Computed values

According to r2SCAN with spin–orbit coupling, PdIn6Ga2O8 [Fm-3m] (remark: The undoped crystal's own electrons and holes change the coefficient by 10 μV/K or more up to 10¹⁸ per cm³ at 900 K, and the second set's often at heavier doping and lower temperature too. Those values hang on the gap, and on giving electrons and holes the same relaxation time. r2SCAN usually makes a gap too narrow. HSE06 gives these bands a gap of 1.86 eV; The holes are so heavy that they may hop rather than move in bands, which the calculation assumes) has a undoped conductivity over relaxation time (900 K) of 0.0094 ×10¹⁸ per Ω m s.

According to r2SCAN, NaCa2Se [P4/nmm] has a density of 2.26 g/cm³, an energy above competing phases of 30 meV/atom, a cohesive energy of 3.07 eV/atom and a states at Fermi level of 0.41 per eV per atom.

At the r2SCAN+rVV10 level, SrCmI4 [C2/c] shows a calculated least direct gap of 0.68 eV.

According to HSE06, CsAsF6 [R-3] has an electronic permittivity of 1.97, a refractive index of 1.40, a birefringence of 0.011, a reflectance below the gap of 0.028 and an electronic polarisability of 7.90 Å³ per formula unit.

According to r2SCAN, the calcium–germanium anti-site defect pair in Ca5Ge2N6 [C2/m] (charge: 0) has an energy to exchange two nearby atoms of 3.65 eV.

According to r2SCAN+rVV10, LuMgCrS4 [Imma] has a largest atomic moment of 2.79 μB, a magnetisation of 0.00 T and a lead of parallel spins over the best other order of -6 meV per magnetic atom.

At the LDA level, Ca4Mg [P-42_1c] (remark: doubtful: it includes the strain energy of another functional's geometry) shows an energy of formation of 0.07 eV/atom.

According to r2SCAN, LaRh3Pb2 [P6/mmm] has an energy of formation of -0.37 eV/atom.

At the r2SCAN level, Na2PdH4 [I4/mmm] shows a quadrupole coupling size (H) of 0.065 MHz and a highest NQR line (H) of 0.049 MHz.

At the r2SCAN+rVV10 level, La3SbTe2 [P-3m1] shows a surface energy of the lowest termination of the easiest face of 0.63 J/m² and a work function of the lowest termination of the easiest face of 2.96 eV.

According to r2SCAN+U, K2Co(SeO4)2·2H2O [P-1] has a net moment of 0.00 μB/atom.

At the r2SCAN+rVV10 level, P42/mnm SnO2(100) on P-3m1 SnSe2(0001) shows a work of separation of 0.34 J/m², a shortest distance across of 2.98 Å and an interface dipole of 0.64 eV.

At the r2SCAN+rVV10 level, GeOSe [C2] shows an electrons per atom (filled shells, Se 4p) of 4.3 and a band centre from the valence band top (filled shells, Se 4p) of -2.21 eV.

At the r2SCAN+rVV10 level, IrF3(10-14)/GaAs(110) shows a work of separation of 2.36 J/m², a shortest distance across of 1.95 Å and an interface dipole of 2.72 eV.

At the r2SCAN level, a-S-Ge (36 at.% Ge, balance S) (remark: a learned potential made the glass) shows a static dielectric constant of 7.244.

At the r2SCAN level, Heusler Co2VGa shows a strongest Raman line of 242 cm-1.

At the r2SCAN+rVV10 with HSE06 band edges level, a Sn-site vacancy in SnB2O3F2 [P31m] (remark: further charges may be stable) shows a zero phonon line (electron capture at charge -1) of 4.65 eV, a relaxation energy (electron capture at charge -1) of 1.63 eV, a mean phonon energy (electron capture at charge -1) of 109 meV, a classical barrier to nonradiative capture (electron capture at charge -1) of 1.40 eV, an emission peak if radiative (electron capture at charge -1) of 3.02 eV and an emission width at 300 K (electron capture at charge -1) of 1.01 eV.

At the r2SCAN+D3(BJ) level, a free-standing 2D crystal of VSCl [C2/m] (N = 2 layers) shows a surface ionization energy of 5.81 eV.

At the r2SCAN level, Rb2PtSe2 [Immm] (constrained to the Rb2PtS2 lattice) shows a lowest optical phonon at the zone centre (negative if imaginary) of 47.23 cm⁻¹, a mean electronic relative permittivity of 5.568 and a long-wavelength refractive index (mean over directions) of 2.360.

According to r2SCAN, copper germanium telluride [Imm2] (ε_[001] = -0.5%, uniaxial) has a volume of 26.8 Å³/atom.

According to r2SCAN+rVV10, amorphous silicon aluminum calcium oxide (Al/(Si+Al+Ca) = 0.32, Ca/(Si+Al+Ca) = 0.05) (remark: a learned potential made the glass) has a density of 2.38 g/cm³.

According to r2SCAN+rVV10, Tl3U3NpS8 [R-3m] has a mean Bader charge (Tl) of 0.61 e, a mean Bader charge (U) of 1.97 e, a mean Bader charge (Np) of 1.88 e and a mean Bader charge (S) of -1.20 e.

According to optB86b-vdW, BiSb3S4Te2 [Pm] (remark: doubtful) has a hole mass (harmonic mean over directions) of 0.385 m_e.

At the r2SCAN+D3(BJ)-ATM level, Bi3SbO8 [P-1] shows a mean electronic relative permittivity of 5.638 and a long-wavelength refractive index (mean over directions) of 2.374.